DFT results

ordered HfSn0.5Ge0.5O4 (space group Cmm2, no. 35) | GGA-PBEsol | lowest optical phonon frequency at Γ (imaginary shown as negative) 83.21 cm⁻¹
Mn2Co3RuSn2 (space group Fmmm, no. 69) | PBEsol+DMFT | maximum long-time d-shell magnetic moment in the paramagnetic phase 3.654 μB | maximum equal-time d-shell moment 3.791 μB